Within BEEF-vdW, NbIrZn [Cmcm] is found to have an energy of formation of -0.39 eV/atom.
Y6Rh2AsTe3 [C2/m] was studied in r2SCAN+rVV10, where its energy of formation equals -1.33 eV/atom.
Within r²SCAN, Sc4PTe2S [P2/m] is found to have an electrons per atom (filled shells, Sc 3d) of 1.9, a band centre from the Fermi level (filled shells, Sc 3d) of -2.94 eV, an electrons per atom (filled shells, P 3p) of 4.1, a band centre from the Fermi level (filled shells, P 3p) of -3.69 eV, an electrons per atom (filled shells, Te 5s) of 1.7 and a band centre from the Fermi level (filled shells, Te 5s) of -12.31 eV.
Within r²SCAN, PtCu4Zn5 [P4/mmm] is found to have a states at the Fermi level of 0.24 per eV per atom.